First-principles data

Ho1 O4 P1 (No. 141)
functional: HSEsol
lattice constant a: 6.818 Å
lattice constant c: 5.946 Å
expt.: a = 6.877, c = 6.018 Å (xenotime, single crystal, single-crystal X-ray diffraction)

Na3 Pa4 Rb1 S12 (No. 204)
functional: r2SCAN+rVV10
energy above hull: 44 meV/atom
cohesive energy: 5.13 eV/atom
density: 4.72 g/cm³
formation energy with spin-orbit coupling: -1.716 eV/atom

Hf2Pd3Pt (P4mm)
functional: r2SCAN meta-GGA
wavelength (dip in reflectance): 490 nm
reflectance (dip in reflectance): 36 %

Ge3 Hf1 Pd3 Sc2 (No. 38)
functional: r2SCAN meta-GGA
resistivity times mean free path along worst axis: 32.5 ×10⁻¹⁶ Ω m²